DFT results

* Tc3Ru in P63/mmc: r²SCAN ΔE$_{hull}$ 0.0 meV atom⁻¹, cohesive energy E$_{c}$ 6.32 eV per atom, electronic density of states at the Fermi level N(E$_{F}$) 0.89 per eV per atom, unrenormalized Sommerfeld coefficient γ$_{0}$ 8.44 mJ/(mol K²), mass density 11.7 g/cm³
* LaY$_{3}$Al$_{8}$ in R3m: r²SCAN ΔE$_{hull}$ 15 meV atom⁻¹, cohesive energy E$_{c}$ 4.31 eV per atom, electronic density of states at the Fermi level N(E$_{F}$) 0.67 per eV per atom, unrenormalized Sommerfeld coefficient γ$_{0}$ 19.1 mJ/(mol K²), mass density 4.14 g/cm³
* Ru2TiAl in P4/mmm: r²SCAN ΔE$_{hull}$ 0.0 meV atom⁻¹, cohesive energy E$_{c}$ 6.04 eV per atom, electronic density of states at the Fermi level N(E$_{F}$) 0.58 per eV per atom, unrenormalized Sommerfeld coefficient γ$_{0}$ 5.44 mJ/(mol K²), mass density 8.33 g/cm³
* Ta4AuSiC2 in P-6m2: r²SCAN ΔE$_{hull}$ 91 meV atom⁻¹, cohesive energy E$_{c}$ 7.41 eV per atom, electronic density of states at the Fermi level N(E$_{F}$) 0.37 per eV per atom, unrenormalized Sommerfeld coefficient γ$_{0}$ 6.96 mJ/(mol K²), mass density 14.15 g/cm³, ΔE$_{f}$ with SOC -0.528 eV per atom